{"compound": "KHS3", "space_group": "P21", "method": "r2SCAN+rVV10", "cell volume per atom [Å³/atom]": 22}
{"compound": "VTl2F4", "space_group": "I4/mmm", "system": "(001) biaxial strain, ε = +2.4%", "method": "HISS", "cell volume per atom [Å³/atom]": 18}